Calculated properties

Compound; Space group; Theory; Result
half-Heusler ErPdBi; -; rev-vdW-DF2; unit cell volume (Z = 4) 292.7 Å³
SnSiO₄; P4̄2₁m; rigid-ion Morse (force field); "unit cell volume 121.0 Å³; number of formula units Z 2; volume per atom 10.08 Å³"
YZrN₂; R3̄m; r2SCAN; "unit cell volume (hexagonal axes) 157.8 Å³; number of atoms in the cell 12"
Ag₅Al₂; I4/mmm; PET-MAD-S 1.6 (machine-learned potential); unit cell volume (14 atoms) 232.3 Å³
LiFeO₂ (lithium iron(III) oxide); R3̄m; PBEsol; "unit cell volume (hexagonal axes) 95.05 Å³; number of formula units Z 3"
Ba₂SH₂; P3̄m1; SCAN+rVV10; unit cell volume (Z = 1) 127.6 Å³
Ta3WCo2; Fmm2; HSE06; "unit cell volume (Z = 4) 356.8 Å³; volume per atom 14.87 Å³"
BaTi2Sb2; I4/mmm; r2SCAN; "unit cell volume 282.3 Å³; number of atoms in the cell 10"
Pt5Al; P4/mmm; MACE-MPA-0 (machine-learned potential); "unit cell volume 91.23 Å³; number of atoms in the cell 6; volume per atom 15.21 Å³"
CSe₂ (carbon diselenide); P3̄m1; BEEF-vdW; unit cell volume (Z = 1) 53.29 Å³
Si₂CGe; Fmm2; LDA; "unit cell volume (16 atoms) 258.8 Å³; volume per atom 16.17 Å³"
La₄Zn₂O; I4/mmm; r2SCAN; "unit cell volume 377.3 Å³; number of formula units Z 2; volume per atom 26.95 Å³"
Zr₂Ni₇; C2/m; PBEsol; "unit cell volume 224.1 Å³; number of atoms in the cell 18"
Ca₅Zr₃F₂₂; P2₁2₁2; r2SCAN; "unit cell volume (Z = 2) 730.2 Å³; volume per atom 12.17 Å³"
Ge₃C; P6₃mc; PBE; unit cell volume (8 atoms) 142.6 Å³
CsCl-type IrAl; -; LAK; "unit cell volume (2 atoms) 27.05 Å³; volume per atom 13.53 Å³"
Nb₅Pt₃; Cmmm; r2SCAN; "unit cell volume 268.9 Å³; number of atoms in the cell 16"
zinc-blende ZnTe; -; PBEsol; unit cell volume (Z = 4) 223.8 Å³
ScSn₂NbO₆; Amm2; LDA; "unit cell volume (Z = 2) 264.0 Å³; volume per atom 13.20 Å³"
high-temperature tetragonal niobium oxyphosphate; -; PBE; "unit cell volume 177.4 Å³; number of formula units Z 2"
Ba₃Sr₃P₃ICl₂; Cm; PET-OMat-S (machine-learned potential); "unit cell volume 846.2 Å³; number of formula units Z 2; volume per atom 35.26 Å³"
Ba₂ZrTiO₆; P4/mmm; PBEsol; "unit cell volume 136.7 Å³; number of formula units Z 1"
Tl₂HgCdInTa₃O₁₄; C2/c; PBEsol; "unit cell volume 1141 Å³; number of formula units Z 4; volume per atom 12.97 Å³"
Ta₃MoC₄; Pm3̄m; MS-B86bl; unit cell volume (8 atoms) 87.23 Å³
CoNiPAs; Pmm2; r2SCAN; unit cell volume (Z = 2) 103.1 Å³
AlB2-type tungsten diboride; -; MS2; unit cell volume (3 atoms) 26.19 Å³
Ni4Cd3Al; I4/mmm; MACE-MPA-0 (machine-learned potential); unit cell volume (16 atoms) 233.3 Å³
BaCaCo2Si2; P4mm; r2SCAN; "unit cell volume 136.1 Å³; number of formula units Z 1"
BiTeI (bismuth telluroiodide); P3m1; HSE06+D3; "unit cell volume 106.7 Å³; number of atoms in the cell 3; volume per atom 35.57 Å³"
Rb₂CuHgCl₆; I4/mmm; r2SCAN+rVV10; "unit cell volume (20 atoms) 533.4 Å³; volume per atom 26.67 Å³"
Co₂PtNiAl₂; P4mm; MACE-MPA-0 (machine-learned potential); unit cell volume (Z = 1) 73.64 Å³
LiVSe₂; R3̄m; PBEsol; "unit cell volume (hexagonal axes) 213.8 Å³; number of atoms in the cell 12; volume per atom 17.82 Å³"